Computed values

WBe₂ (space group Fd-3m, #227) by r²SCAN -> bulk elastic modulus 230 GPa
Sr₂AlNbO₆ (space group Fm-3m, #225), temperature: 300, grain: 20 by Boltzmann equation in r2SCAN -> average lattice thermal conductivity at 300 K from the Boltzmann transport equation with r2SCAN 8.89 W/(m·K), minimum over directions of the lattice thermal conductivity κ_l at 300 K from r2SCAN Boltzmann transport 8.89 W/(m·K), lattice thermal conductivity anisotropy ratio κ_max/κ_min at 300 K (BTE, r2SCAN) 1.00, mean phonon Γ/ω at 300 K (r2SCAN BTE) 2.07 %, wave-like tunneling fraction of the lattice thermal conductivity at 300 K from the Boltzmann transport equation with r2SCAN 8.67 %, direction-averaged κ_L (r2SCAN, 300 K, 20 nm grains) 5.8 W/(m·K)
Y₃Sb₂Te₃ (space group I4/mmm, #139), no spin by r2SCAN+rVV10 -> formation energy per atom -1.4 eV per atom
SrBi₂O₄ (space group C2/m, #12) by r2SCAN+rVV10 -> modulus of elasticity in shear 21.0 GPa, Young's modulus 51.4 GPa, transverse contraction ratio 0.23, D_calc 7.61 g/cm^3, B 25.7 GPa, universal elastic anisotropy (A_U) 2.2; vs experiment: density 7.392 g/cm³ (from XRD lattice parameters)
cubic Ge(110)/cubic BeTe(110) interface by r2SCAN+rVV10 -> W_sep 1.61 J/m2, d_min across the interface 2.24 Å, interface dipole 0.41 eV
C₄H₆N₈S₂ (space group P2₁/c, #14), C vacancy (V_{C}), site 4e at 0.4 0.07 0.14 by HSE -> acceptor ionization energy (0/-) 3.87 eV, (0/-) thermodynamic transition level below the conduction band edge 0.69 eV, (-/2-) thermodynamic transition level above the valence band edge 4.09 eV, (-/2-) thermodynamic transition level below the conduction band edge 0.47 eV
InGa₃AlP₅ (space group R3m, #160), on the lattice of InGa3AlAs5 by SevenNet-l3i5 (machine-learned potential) (remark: without LO-TO splitting) -> highest-frequency Γ mode without LO–TO splitting 356 1/cm
LaCoNiAs₂ (space group I-4m2, #119) by GGA-PBEsol -> lowest optical phonon frequency at Γ (imaginary shown as negative) 37.80 1/cm